{"compound": "CsCl-type PdAl", "method": "PBEsol", "average volume per atom [Å3/atom]": 14.1}